DFT results

Task: estimate the r²SCAN result for NaPTe2Zr2 (space group #166).
Answer: lowest optical phonon at the zone centre (negative if imaginary) 77.66 cm⁻¹

Q: What does r2SCAN + spin-orbit coupling give for Hf2S3Se3 (space group #6) (remark: The undoped crystal's own electrons and holes change the coefficient by 10 μV/K or more up to 10¹⁸ per cm³ at 600 K and up to 10¹⁹ at 900 K, and the second set's often at heavier doping and lower temperature too. Those values hang on the gap, and on giving electrons and holes the same relaxation time. r2SCAN usually makes a gap too narrow. HSE06 gives these bands a gap of 1.21 eV)?
A: The undoped conductivity over relaxation time (best conducting, 600 K) is 0.013 ×10¹⁸ per Ω m s, the undoped conductivity over relaxation time (best conducting, 900 K) is 0.26 ×10¹⁸ per Ω m s, the undoped conductivity over relaxation time (second, 600 K) is 0.010 ×10¹⁸ per Ω m s, the undoped conductivity over relaxation time (second, 900 K) is 0.21 ×10¹⁸ per Ω m s, the undoped conductivity over relaxation time (third, 600 K) is 0.00045 ×10¹⁸ per Ω m s and the undoped conductivity over relaxation time (third, 900 K) is 0.0067 ×10¹⁸ per Ω m s.

Task: estimate the r2SCAN+D4 result for KRbCl2F2 (space group Cmcm).
Answer: volume 23.1 Å³/atom

Q: What does r²SCAN give for a (0001)-oriented AlSb3Zr5 surface (space group #193) (outermost layer Zr3Sb3, subsurface Zr2Al and, on the other side, outermost layer Zr2Al, subsurface Zr3Sb3)?
A: The mean surface energy is 1.54 J/m² and the mean tensile surface stress averaged over directions is 1.8 N/m.

Q: What does PBEsol+D3(BJ) give for C4H12F4O2Se2Sn2 (space group #2) (under 2 GPa pressure)?
A: The mean electron effective mass is 1.45 m_e.

Task: estimate the r2SCAN+SOC result for neutral antisite copper on the palladium sublattice (Cu_Pd) (site 2 of 5) in CuPd12Sn3 (space group #123) (32-atom simulation cell).
Answer: density of states within about 0.4 eV of the Fermi level 0.600 states/eV per atom

Task: estimate the r2SCAN with HSE06 band edges result for sulfur incorporated on the oxygen sublattice (S_O) in O7P2Zr (space group #58) (8h site at (0.2, 0.93, 0.27)) (remark: further charges may be stable; The perfect crystal gains by a distortion that a defect or a carrier set off in another calculation, so it is probably unstable at 0 K, and these numbers are for the undistorted form).
Answer: transition level above valence band (+2/+1) 0.54 eV, transition level below conduction band (+2/+1) 5.53 eV, transition level above valence band (+1/0) 1.48 eV and transition level below conduction band (+1/0) 4.59 eV

Q: What does r²SCAN give for La2Rh3AuSb4 (space group P-4m2)?
A: The mean interband ε2 from 800 to 2500 nm is 25.

Task: estimate the r2SCAN+U result for O5VY2 (space group #19).
Answer: energy above hull 52 meV/atom and density 5.03 g/cm³

Task: estimate the r2SCAN, corrected for spin-orbit coupling result for sphalerite TeZn.
Answer: formation energy -0.56 eV/atom
In experiments on TeZn (F-43m), the formation enthalpy is -30 kcal/mol, or -0.65 eV/atom (298 K).

Task: estimate the PBEsol result for chlorine incorporated on the oxygen sublattice (Cl_O) (site 2 of 4) in CaO6Ru2Sr (space group #38) (1/18 substitution).
Answer: substitution energy 2.72 eV

Q: What does r2SCAN+rVV10 with HSE06 band edges give for In on Cd's site in MgCdSe2 (space group P-4m2) (in the growth that favours it most) (remark: further charges may be stable)?
A: The formation energy with Fermi level at valence band top (charge +1) is -1.51 eV and the formation energy with Fermi level at valence band top (charge -1) is 3.76 eV.

Q: What does r²SCAN give for GaNb2Ni3 (space group #69)?
A: The unscreened plasma energy of free electrons is 4.38 eV, the least unscreened plasma energy over polarisations is 3.17 eV, the lowest plasmon is 16.42 eV, the sunlight absorbed by an opaque piece is 38 %, the daylight through a 10 nm film is 14 % and the width of hyperbolic range is 0.00 eV.

Task: estimate the r²SCAN result for pyrite-type PtSb2.
Answer: lowest optical phonon at the zone centre (negative if imaginary) 79.35 cm⁻¹

Task: estimate the r2SCAN with HSE06 band edges result for antisite erbium on the terbium sublattice (Er_Tb) in Ag2ErSe4Tb (space group #35) (at the defect's most favorable μ limit).
Answer: formation energy with Fermi level at valence band top (charge 0) 0.02 eV

Q: What does r2SCAN shifted to the HSE06 gap give for KLiGa2H8 (space group R-3)?
A: The refractive index at long wavelengths is 1.69, the electronic permittivity is 2.87, the refractive index at 589 nm is 1.73, the birefringence at long wavelengths is 0.009, the birefringence at 589 nm is 0.009 and the Abbe number is 31.